Simulation summary

When LuLiO₂ (I4₁/amd, #141) is calculated with r²SCAN, the ρ is 7.50 g cm⁻³, the energy above the convex hull of competing phases is 7 meV/atom and the cohesive energy (E_coh) is 6.07 eV/atom. When Hf₂C (P-3m1, #164) is calculated with r²SCAN, the ρ is 12.41 g cm⁻³, the energy above the convex hull of competing phases is 39 meV/atom, the cohesive energy (E_coh) is 7.51 eV/atom and the DOS at the Fermi level is 0.57 per eV per atom. When Eu₃O₄Cl (I-4m2, #119) is calculated with r²SCAN, the ρ is 6.20 g cm⁻³ and the cohesive energy (E_coh) is 5.38 eV/atom. We ran r²SCAN+rVV10 on K2HfCl6 (I4/m) and found that its ρ is 3.21 g cm⁻³, its energy above the convex hull of competing phases is -100 meV/atom and its cohesive energy (E_coh) is 4.14 eV/atom. We ran r²SCAN on Cs2Li2SiO4 (P-1) and found that its ρ is 3.91 g cm⁻³, its energy above the convex hull of competing phases is 44 meV/atom and its cohesive energy (E_coh) is 4.61 eV/atom. We ran r²SCAN+rVV10 on PbCl2-type BaBrCl (Pnma) and found that its ρ is 4.54 g cm⁻³, its energy above the convex hull of competing phases is -21 meV/atom and its cohesive energy (E_coh) is 4.50 eV/atom. In the lab, BaBrCl (Pnma) shows a density of 4.5 g/cm³ (Eu-doped). When LuMnCo4 (Cmmm) is calculated with r²SCAN, the ρ is 9.16 g cm⁻³, the energy above the convex hull of competing phases is 15 meV/atom, the cohesive energy (E_coh) is 4.55 eV/atom and the DOS at the Fermi level is 0.76 per eV per atom. When CuK₃F₆ (Fm-3m, #225) is calculated with r²SCAN, the ρ is 3.02 g cm⁻³, the energy above the convex hull of competing phases is 21 meV/atom and the cohesive energy (E_coh) is 3.72 eV/atom. When Si₃P₂ (C2/m, #12) is calculated with r²SCAN, the ρ is 2.22 g cm⁻³, the energy above the convex hull of competing phases is 36 meV/atom and the cohesive energy (E_coh) is 4.26 eV/atom. When WO₂F (P4/mmm, #123) (NM calculation) is calculated with r²SCAN+rVV10, the ρ is 6.82 g cm⁻³, the cohesive energy (E_coh) is 6.09 eV/atom and the DOS at the Fermi level is 0.33 per eV per atom. We ran r²SCAN+rVV10 on RbHf2AsS3 (Cm) and found that its ρ is 5.40 g cm⁻³ and its cohesive energy (E_coh) is 5.35 eV/atom. When BiSCl (Pnma, #62) is calculated with r²SCAN, the ρ is 5.62 g cm⁻³, the energy above the convex hull of competing phases is -35 meV/atom and the cohesive energy (E_coh) is 2.96 eV/atom. When it is measured, the density is 6.04 g/cm³ (298 K, X-ray). We ran r²SCAN on Co₃La₃CaC₃ (Pmmm, #47) and found that its ρ is 5.48 g cm⁻³, its cohesive energy (E_coh) is 5.21 eV/atom and its DOS at the Fermi level is 0.57 per eV per atom. We ran r²SCAN on Pb2ReTcO6 (Imma) and found that its ρ is 9.37 g cm⁻³, its energy above the convex hull of competing phases is 15 meV/atom, its cohesive energy (E_coh) is 5.13 eV/atom and its DOS at the Fermi level is 0.16 per eV per atom. When BiF₅ (I4/m, #87) is calculated with r²SCAN+rVV10, the ρ is 5.99 g cm⁻³, the energy above the convex hull of competing phases is -120 meV/atom and the cohesive energy (E_coh) is 3.14 eV/atom. When BiF5 (I4/m) is measured, the density is 5.55 g/cm³ (298 K). When Zn₈Sc₃Li (Pmmm, #47) is calculated with r²SCAN+rVV10, the ρ is 5.57 g cm⁻³, the energy above the convex hull of competing phases is 34 meV/atom, the cohesive energy (E_coh) is 2.63 eV/atom and the DOS at the Fermi level is 0.46 per eV per atom. When CuBr (P-43n, #218) is calculated with r²SCAN+D4, the ρ is 5.81 g cm⁻³ and the energy above the convex hull of competing phases is 163 meV/atom. When CuBr (F-43m) is measured, the density is 5.05 g/cm³. We ran r²SCAN+rVV10 on GaNaI₂ (Cmcm, #63) and found that its ρ is 4.43 g cm⁻³, its energy above the convex hull of competing phases is 76 meV/atom and its cohesive energy (E_coh) is 2.63 eV/atom. When Rb3LiPb4 (Cmcm) is calculated with GGA-PBE, the ρ is 5.53 g cm⁻³, the energy above the convex hull of competing phases is -4 meV/atom and the cohesive energy (E_coh) is 2.21 eV/atom. When GaAgI₄ (Pmn2₁, #31) is calculated with r²SCAN+rVV10, the ρ is 5.04 g cm⁻³, the energy above the convex hull of competing phases is -29 meV/atom and the cohesive energy (E_coh) is 2.48 eV/atom. We ran r²SCAN on V₂ZrH₃ (R3m, #160) and found that its ρ is 5.70 g cm⁻³, its energy above the convex hull of competing phases is 71 meV/atom, its cohesive energy (E_coh) is 4.01 eV/atom and its DOS at the Fermi level is 0.40 per eV per atom. We ran r²SCAN on Ba3TiO5 (I4/mcm) and found that its ρ is 5.64 g cm⁻³, its energy above the convex hull of competing phases is -7 meV/atom and its cohesive energy (E_coh) is 5.95 eV/atom. We ran GGA-PBEsol on FeW₂B₂ (P4/mbm, #127) and found that its ρ is 14.39 g cm⁻³ and its DOS at the Fermi level is 0.48 per eV per atom. We ran r²SCAN+rVV10 on Pt₃BrCl₅ (Cm, #8) and found that its ρ is 6.64 g cm⁻³ and its cohesive energy (E_coh) is 3.42 eV/atom.